{"formula": "hcp Lu(10-11)/tetragonal NbAs(101) interface", "xc": "r2SCAN+rVV10", "ideal work of separation (W_sep) [J m-2]": 3.91, "shortest film–substrate distance [Å]": 2.81, "work function of Lu minus that of NbAs [eV]": -1.87}